HSE06 run on skutterudite CeRu4Sb12 finished: spin moment of Ce = 1.04 μB